DFT results

Calculations on BiScMoO6 (P-31c) with r2SCAN meta-GGA yield a G-modulus of 65.1 GPa, a Young modulus of 169 GPa, a Poisson coefficient of 0.30, a mass per unit volume of 6.24 g cm⁻³, a bulk modulus B of 132 GPa and an elastic anisotropy index Aᵁ of 0.61.
With r2SCAN meta-GGA, we obtain for ordered Hf0.25Ti0.75 (P63/mmc, hexagonal) a G-modulus of 53.3 GPa, a Young modulus of 138 GPa, a Poisson coefficient of 0.30, a mass per unit volume of 7.19 g cm⁻³, a bulk modulus B of 114 GPa and an elastic anisotropy index Aᵁ of 0.01.
Calculations on Pd6NiCo2 (Fmmm, orthorhombic) with r2SCAN meta-GGA yield a G-modulus of 67.5 GPa, a Young modulus of 179 GPa, a Poisson coefficient of 0.33, a mass per unit volume of 10.9 g cm⁻³, a bulk modulus B of 174 GPa and an elastic anisotropy index Aᵁ of 0.87.
Calculations on TlC3ON3 (C2/c, monoclinic) with r2SCAN meta-GGA yield a G-modulus of 7.2 GPa, a Young modulus of 18.1 GPa, a Poisson coefficient of 0.26, a mass per unit volume of 3.88 g cm⁻³, a bulk modulus B of 12.5 GPa and an elastic anisotropy index Aᵁ of 0.64.
Calculations on Co3LaSiB (P6/mmm, hexagonal) with r2SCAN meta-GGA yield a G-modulus of 66.6 GPa, a Young modulus of 177 GPa, a Poisson coefficient of 0.33, a mass per unit volume of 7.74 g cm⁻³, a bulk modulus B of 173 GPa and an elastic anisotropy index Aᵁ of 1.4.
With r2SCAN meta-GGA, we obtain for La2ZrPd3Ge4 (P-4m2) a G-modulus of 37.4 GPa, a Young modulus of 101 GPa, a Poisson coefficient of 0.35, a mass per unit volume of 7.93 g cm⁻³, a bulk modulus B of 109 GPa and an elastic anisotropy index Aᵁ of 0.10.
With r2SCAN meta-GGA, we obtain for Cu2BaGe2 (I4/mmm, tetragonal) a G-modulus of 36.5 GPa, a Young modulus of 92.7 GPa, a Poisson coefficient of 0.27, a mass per unit volume of 6.78 g cm⁻³, a bulk modulus B of 65.2 GPa and an elastic anisotropy index Aᵁ of 0.72.
Calculations on Y6TeO12 (R-3, rhombohedral) with r2SCAN meta-GGA yield a G-modulus of 75.8 GPa, a Young modulus of 195 GPa, a Poisson coefficient of 0.29, a mass per unit volume of 5.49 g cm⁻³, a bulk modulus B of 154 GPa and an elastic anisotropy index Aᵁ of 0.09.
With r2SCAN+U, we obtain for 4H-MnBaO2 a G-modulus of 33 GPa and a Young modulus of 86 GPa.
With r2SCAN meta-GGA, we obtain for AuSr2O3 (Immm, orthorhombic) a G-modulus of 44.9 GPa, a Young modulus of 117 GPa, a Poisson coefficient of 0.30, a mass per unit volume of 7.27 g cm⁻³, a bulk modulus B of 88.6 GPa and an elastic anisotropy index Aᵁ of 2.0.
Calculations on Hg3Ta2SO4F10 (Fdd2, orthorhombic) with r2SCAN+rVV10 yield a G-modulus of 10.3 GPa, a Young modulus of 27.8 GPa, a Poisson coefficient of 0.34, a mass per unit volume of 6.67 g cm⁻³, a bulk modulus B of 26.6 GPa and an elastic anisotropy index Aᵁ of 2.9.
With r2SCAN meta-GGA, we obtain for CeNi4Si (Cmmm) a G-modulus of 66.8 GPa, a Young modulus of 177 GPa, a Poisson coefficient of 0.33, a mass per unit volume of 8.25 g cm⁻³, a bulk modulus B of 168 GPa and an elastic anisotropy index Aᵁ of 0.30.
Calculations on SnTi5Sb2 (I4/mcm, tetragonal) with r2SCAN meta-GGA yield a G-modulus of 57.0 GPa, a Young modulus of 148 GPa, a Poisson coefficient of 0.30, a mass per unit volume of 6.69 g cm⁻³ and a bulk modulus B of 122 GPa.
Calculations on RuAcGe (P4/nmm, tetragonal) with r2SCAN meta-GGA yield a G-modulus of 36 GPa and a Young modulus of 89 GPa.
With r2SCAN+rVV10, we obtain for La4SiTe3 (P2/c, monoclinic) a G-modulus of 31.2 GPa, a Young modulus of 79.6 GPa, a Poisson coefficient of 0.27, a mass per unit volume of 6.06 g cm⁻³, a bulk modulus B of 58.6 GPa and an elastic anisotropy index Aᵁ of 2.1.
Calculations on IrSr4 (Fdd2, orthorhombic) with r2SCAN meta-GGA yield a G-modulus of 9.5 GPa, a Young modulus of 24.2 GPa, a Poisson coefficient of 0.27, a mass per unit volume of 4.04 g cm⁻³, a bulk modulus B of 17.3 GPa and an elastic anisotropy index Aᵁ of 0.16.